{"formula": "RuAu6Al", "sg": "No. 123", "xc": "MACE-MPA-0 (machine-learned potential)", "remark": "doubtful: it relaxed to a cell whose proportions differ from the given one's by over 8%", "unit cell volume [Å³]": 136.7, "number of atoms in the cell": 8}
{"formula": "Th2WN3", "sg": "No. 71", "xc": "r2SCAN", "unit cell volume (Z = 2) [Å³]": 181.3}
{"formula": "KLiMgTe2", "sg": "No. 119", "xc": "PBEsol", "volume of the conventional unit cell [Å³]": 298.9, "number of formula units Z": 2}
{"formula": "ZrSe2 (zirconium diselenide)", "sg": "No. 61", "xc": "BEEF-vdW", "volume of the unit cell [Å³]": 568.2, "number of atoms in the cell": 24}
{"formula": "NaAlGe", "sg": "No. 216", "xc": "MACE-MPA-0 (machine-learned potential)", "unit cell volume (12 atoms) [Å³]": 260.5, "volume per atom [Å³]": 21.71}
{"formula": "LaIn2Ge", "sg": "P4mm", "xc": "r2SCAN", "cell volume (Z = 1) [Å³]": 105.0}
{"formula": "Ti5NbSb2", "sg": "No. 115", "xc": "PBE", "cell volume [Å³]": 143.3, "number of atoms in the cell": 8}
{"formula": "ZrPt2Se4Te2", "sg": "Cm", "xc": "r²SCAN+D3(BJ)", "unit cell volume (Z = 2) [Å³]": 438.3, "volume per atom [Å³]": 24.35}